Q: What does r²SCAN give for a SnTl2SeS2(40-1) slab [C2/m, #12]?
A: The surface energy σ is 0.16 J/m^2.

Task: estimate the r2SCAN + spin-orbit coupling result for Pt4TiHf2Sb4 [I-42m, #121] (remark: The undoped crystal's own electrons and holes change the coefficient by 10 μV/K or more up to 10¹⁸ per cm³ at 900 K, and the second set's often at heavier doping and lower temperature too. Those values hang on the gap, and on giving electrons and holes the same relaxation time. HSE06 gives these bands a gap of 1.19 eV).
Answer: undoped thermopower at 600 K with ∇T along a 77 uV/K, undoped thermopower at 900 K with ∇T along a 100 uV/K, intrinsic c-axis thermopower at 600 K -27 uV/K and intrinsic c-axis thermopower at 900 K 178 uV/K

Q: What does Boltzmann equation in r2SCAN give for Mg2SeS [Pna21, #33] (temperature: 300)?
A: The average lattice thermal conductivity at 300 K (r2SCAN) is 11.29 W m⁻¹ K⁻¹, the lowest directional κL at 300 K (r2SCAN, phonon BTE) is 10.53 W m⁻¹ K⁻¹, the ratio of largest to smallest principal lattice thermal conductivity at 300 K from the phonon Boltzmann equation at the r²SCAN level is 1.18, the r2SCAN BTE mode-averaged phonon linewidth normalized by frequency at 300 K is 0.79 % and the fractional contribution of intermode tunnelling to κph at T = 300 K from the phonon Boltzmann equation in r2SCAN is 1.29 %.

Task: estimate the EAM (force field) result for AuTi3 [P4/mmm, #123] ((001)-plane biaxial strain: +2%, cell clamped out of plane) (remark: doubtful: it relaxed to a cell whose proportions differ from the given one's by over 8%).
Answer: lowest ω_opt(Γ) (< 0 if imaginary) 75.14 cm-1

Q: What does MACE-MPA-0 (machine-learned potential) give for AlZn3Pd3Ba3Si2 [Cm, #8]?
A: The lowest ω_opt(Γ) (< 0 if imaginary) is 49.14 cm-1.

Task: estimate the r2SCAN+U+rVV10 result for V5MnI12 [C2/m, #12].
Answer: hull distance 0.0 meV per atom, density 5.14 g/cm^3 and energy of formation including the spin-orbit interaction -0.768 eV atom⁻¹

Task: estimate the r²SCAN result for Cd7MgTe8 [F-43m, #216].
Answer: electron-phonon contribution to the band gap temperature coefficient at 300 K (fixed lattice) -0.33 meV/K, zero-point vibrational correction to the bandgap without lattice expansion -44 meV and vibrational correction to the static bandgap at 300 K without lattice expansion -124 meV

Q: What does r2SCAN+rVV10 give for C14H8N2S2 [P21/c, #14]?
A: The electron effective mass m* is 3.00 m_e.